Computed values

Cs2Ni3Se4 (Fmmm) / GGA-PBE / net magnetic moment 0.00 μB/formula unit
Sr2CrWO6 (I4/mmm) / r2SCAN+U / magnetic moment per formula unit 0.00 μB
CoAu3 (P4/mmm) / AM05 (remark: not the ground state) / total spin moment 1.81 μB/formula unit
L10 CoNi / GGA-PBE / magnetic moment 2.39 μB/formula unit